Simulation summary

Q: What does DFT-r2SCAN give for Ga<sub>4</sub>NiPt<sub>3</sub>Sr<sub>2</sub> (P-4m2)?
A: The quadrupole coupling size (Ni) is 7.43 MHz and the highest NQR line (Ni) is 3.72 MHz.

Task: estimate the DFT-r2SCAN result for BV<sub>2</sub> (I4/mcm).
Answer: quadrupole coupling size (B) 1.23 MHz and highest NQR line (B) 0.617 MHz

Q: What does r²SCAN+rVV10 give for ClI<sub>2</sub>NbO (C2)?
A: The quadrupole coupling size (O) is 1.13 MHz, the highest NQR line (O) is 0.337 MHz, the field gradient Vzz (Cl) is -11.0 ×10²¹ V/m², the field gradient's asymmetry (Cl) is 0.43, the quadrupole coupling size (Cl) is 21.8 MHz and the highest NQR line (Cl) is 11.2 MHz.

Task: estimate the DFT-r2SCAN result for Ti2MoSi (P4/mmm).
Answer: quadrupole coupling size (Mo) 2.60 MHz, highest NQR line (Mo) 0.780 MHz, field gradient Vzz (Si) 0.81 ×10²¹ V/m² and field gradient's asymmetry (Si) 0.00

Task: estimate the r²SCAN+U result for AuCs<sub>2</sub>CuF<sub>8</sub> (Immm).
Answer: quadrupole coupling size (Cu) 118 MHz and highest NQR line (Cu) 59.2 MHz

Q: What does r²SCAN+rVV10 give for Cs<sub>2</sub>HfLi<sub>2</sub>Po<sub>4</sub> (C222)?
A: The quadrupole coupling size (Hf) is 91.2 MHz, the highest NQR line (Hf) is 19.5 MHz, the field gradient Vzz (Po) is 7.91 ×10²¹ V/m² and the field gradient's asymmetry (Po) is 0.66.

Q: What does r²SCAN+U+rVV10 give for Cl<sub>6</sub>CsMnRh (P312)?
A: The quadrupole coupling size (Cl) is 33.4 MHz and the highest NQR line (Cl) is 17.6 MHz.

Task: estimate the r²SCAN+U result for CuMnNiO<sub>4</sub> (Imma).
Answer: quadrupole coupling size (Ni) 10.6 MHz, highest NQR line (Ni) 5.40 MHz, field gradient Vzz (Mn) -2.98 ×10²¹ V/m², field gradient's asymmetry (Mn) 0.38, quadrupole coupling size (Mn) 23.8 MHz and highest NQR line (Mn) 6.94 MHz

Task: estimate the r²SCAN+rVV10 result for Cl<sub>2</sub>I<sub>4</sub>K<sub>2</sub>Tc (C2/m).
Answer: quadrupole coupling size (Tc) 16.7 MHz, highest NQR line (Tc) 2.78 MHz, field gradient Vzz (I) 46.9 ×10²¹ V/m², field gradient's asymmetry (I) 0.15, quadrupole coupling size (I) 780 MHz and highest NQR line (I) 233 MHz

Task: estimate the r²SCAN+rVV10 result for C<sub>15</sub>H<sub>12</sub>BrNO<sub>2</sub>S (P-1).
Answer: quadrupole coupling size (S) 26.9 MHz, highest NQR line (S) 14.4 MHz, field gradient Vzz (Br) 72.2 ×10²¹ V/m², field gradient's asymmetry (Br) 0.11, quadrupole coupling size (Br) 539 MHz and highest NQR line (Br) 270 MHz

Task: estimate the DFT-r2SCAN result for Au<sub>2</sub>BaGa<sub>2</sub>Mg (P-3m1).
Answer: quadrupole coupling size (Mg) 4.15 MHz, highest NQR line (Mg) 1.25 MHz, field gradient Vzz (Ga) 5.60 ×10²¹ V/m², field gradient's asymmetry (Ga) 0.00, quadrupole coupling size (Ga) 23.2 MHz and highest NQR line (Ga) 11.6 MHz

Q: What does r²SCAN+rVV10 give for BaI<sub>8</sub>MgSr<sub>2</sub> (P2/m)?
A: The quadrupole coupling size (Sr) is 6.76 MHz, the highest NQR line (Sr) is 1.10 MHz, the field gradient Vzz (Mg) is 0.59 ×10²¹ V/m², the field gradient's asymmetry (Mg) is 0.17, the quadrupole coupling size (Mg) is 2.82 MHz and the highest NQR line (Mg) is 0.841 MHz.

Q: What does DFT-r2SCAN give for SrLaSn6 (R-3m)?
A: The quadrupole coupling size (La) is 3.95 MHz and the highest NQR line (La) is 0.847 MHz.

Task: estimate the DFT-r2SCAN result for Zn2GaTaN4 (Pmn21).
Answer: quadrupole coupling size (Ga) 9.20 MHz, highest NQR line (Ga) 4.82 MHz, field gradient Vzz (Ta) -11.7 ×10²¹ V/m², field gradient's asymmetry (Ta) 0.77, quadrupole coupling size (Ta) 900 MHz and highest NQR line (Ta) 181 MHz

Q: What does DFT-r2SCAN give for NiAs-type molybdenum mononitride?
A: The quadrupole coupling size (N) is 0.598 MHz and the highest NQR line (N) is 0.449 MHz.

Q: What does DFT-r2SCAN give for SiTaZr (Pnma)?
A: The quadrupole coupling size (Ta) is 696 MHz, the highest NQR line (Ta) is 145 MHz, the field gradient Vzz (Si) is -1.48 ×10²¹ V/m² and the field gradient's asymmetry (Si) is 0.49.

Q: What does r²SCAN+rVV10 give for C<sub>18</sub>H<sub>16</sub>Cl<sub>2</sub>N<sub>4</sub>O<sub>2</sub>S<sub>2</sub> (P-1)?
A: The quadrupole coupling size (S) is 34.4 MHz, the highest NQR line (S) is 18.7 MHz, the field gradient Vzz (Cl) is 34.8 ×10²¹ V/m², the field gradient's asymmetry (Cl) is 0.14, the quadrupole coupling size (Cl) is 68.7 MHz and the highest NQR line (Cl) is 34.5 MHz.

Q: What does DFT-r2SCAN give for AlCa<sub>2</sub>O<sub>6</sub>Pd (P2<sub>1</sub>/c)?
A: The quadrupole coupling size (Al) is 1.01 MHz and the highest NQR line (Al) is 0.294 MHz.

Q: What does DFT-r2SCAN give for Li<sub>2</sub>O<sub>4</sub>SnSr (I-42m)?
A: The quadrupole coupling size (Sr) is 8.67 MHz, the highest NQR line (Sr) is 1.44 MHz, the field gradient Vzz (Sn) is -0.26 ×10²¹ V/m², the field gradient's asymmetry (Sn) is 0.00, the field gradient Vzz (O) is 7.99 ×10²¹ V/m² and the field gradient's asymmetry (O) is 0.06.

Task: estimate the r²SCAN+U result for MoO<sub>6</sub>SrV (P1).
Answer: quadrupole coupling size (V) 6.87 MHz, highest NQR line (V) 1.47 MHz, field gradient Vzz (Mo) 11.8 ×10²¹ V/m², field gradient's asymmetry (Mo) 0.57, quadrupole coupling size (Mo) 6.25 MHz and highest NQR line (Mo) 1.78 MHz

Task: estimate the r²SCAN+rVV10 result for H<sub>6</sub>HfNa<sub>2</sub>O<sub>6</sub> (R-3).
Answer: quadrupole coupling size (Hf) 193 MHz, highest NQR line (Hf) 41.3 MHz, field gradient Vzz (O) 12.4 ×10²¹ V/m², field gradient's asymmetry (O) 0.10, quadrupole coupling size (O) 7.67 MHz and highest NQR line (O) 2.30 MHz

Q: What does r²SCAN+rVV10 give for Cl<sub>6</sub>CsRb<sub>2</sub>Tl (R-3)?
A: The quadrupole coupling size (Cl) is 25.4 MHz and the highest NQR line (Cl) is 12.7 MHz.

Q: What does DFT-r2SCAN give for Cs<sub>2</sub>O<sub>7</sub>Sb<sub>2</sub>Sc<sub>2</sub> (P-3m1)?
A: The quadrupole coupling size (Sc) is 0.341 MHz, the highest NQR line (Sc) is 0.073 MHz, the field gradient Vzz (Sb) is -33.1 ×10²¹ V/m², the field gradient's asymmetry (Sb) is 0.00, the quadrupole coupling size (Sb) is 435 MHz and the highest NQR line (Sb) is 130 MHz.

Task: estimate the DFT-r2SCAN result for AuBaInSn<sub>2</sub> (I4mm).
Answer: quadrupole coupling size (In) 167 MHz, highest NQR line (In) 27.8 MHz, field gradient Vzz (Sn) -14.9 ×10²¹ V/m² and field gradient's asymmetry (Sn) 0.33